First-principles data

1. C8H8Br2 in P2_1/c, no. 14: r2SCAN+rVV10 shifted to the HSE06 gap refractive index in the long-wavelength limit 1.87, optical dielectric constant 3.50, index of refraction at 589 nm 1.93, optical anisotropy Δn in the long-wavelength limit 0.302, optical birefringence at 589 nm 0.365, Abbe number 18
2. RbGeBr2F in P2_1/m, no. 11: r2SCAN+rVV10 shifted to the HSE06 gap refractive index in the long-wavelength limit 1.76, optical dielectric constant 3.09, index of refraction at 589 nm 1.81, optical anisotropy Δn in the long-wavelength limit 0.240, optical birefringence at 589 nm 0.281, Abbe number 21
3. Tl6UO6 in R-3: r2SCAN shifted to the HSE06 gap refractive index in the long-wavelength limit 2.47, optical dielectric constant 6.12, index of refraction at 589 nm 2.65, optical anisotropy Δn in the long-wavelength limit 0.053, optical birefringence at 589 nm 0.078, direct-transition absorption onset at α = 1 × 10⁴ cm⁻¹ 2.73 eV
4. C2H15MgNO11S in P-1, no. 2: r2SCAN+rVV10 shifted to the HSE06 gap refractive index in the long-wavelength limit 1.53, optical dielectric constant 2.33, index of refraction at 589 nm 1.53, optical anisotropy Δn in the long-wavelength limit 0.068, optical birefringence at 589 nm 0.071, Abbe number 81